Computed values

Pnma SrY2O4(100) on Fd-3m Ge(111), fit 3 / r²SCAN+rVV10 / work of separation: 0.959 J/m² / shortest interatomic distance across the interface: 1.88 Å / interface dipole potential step ΔV: -2.67 eV
Cr2Pt6B, (111) film, about 14 Å thick (on the ordered crystal's own axes), with W for the outermost Cr / HSE06 / work function Φ: 5.48 eV
Sc2NCl (R-3m) / r2SCAN / volume: 15.0 Å^3/atom
C₁₂H₁₃N₂O₈V (No. 2) / r²SCAN+rVV10 / V-site V_zz: 6.10 ×10²¹ V/m² / EFG asymmetry parameter η at the V site: 0.18 / magnitude of e²qQ/h at the V site: 7.67 MHz / highest-frequency V NQR line: 1.64 MHz
ZrMoCr₄ (No. 216) / r2SCAN / maximum sphere-projected spin moment: 1.00 μ_B
MnAuCoGe (F-43m) / r2SCAN / electronic density of states near the Fermi level (within about 0.2 eV): 0.355 states/eV per atom / average v_F: 5.296 10⁵ m/s / spin polarization near E_F: -40.87 % / maximum local spin moment: 4.085 μ_B
ThRu2B2 (Fddd) / r2SCAN / reflectance dip wavelength: 520 nm / R at the reflectance dip: 47 %
Sr2Au3Bi (Fmmm) / r2SCAN / E_f: -0.79 eV per atom